DFT results

Fr2AgFeF6 (francium silver iron fluoride) in Fm-3m by HSE06 => calculated band gap 4.04 eV
Sc8Ru2Ga in Imm2 by r2SCAN => worst-axis ρ_0λ 74.3 ×10⁻¹⁶ Ω m²
PbGe6Si in P3m1 by PET-MAD-S 1.6 (machine-learned potential) => bulk modulus 57 GPa
Sr2Cu2ZnO2Se2 in I4/mmm by r2SCAN => rms thermal displacement of O atoms parallel to c at 298 K 0.112 Å, 298 K rms displacement ⟨u_⊥c²⟩^(1/2) of oxygen atoms 0.088 Å, rms thermal displacement of Se atoms parallel to c at 298 K 0.106 Å, 298 K rms displacement ⟨u_⊥c²⟩^(1/2) of selenium atoms 0.097 Å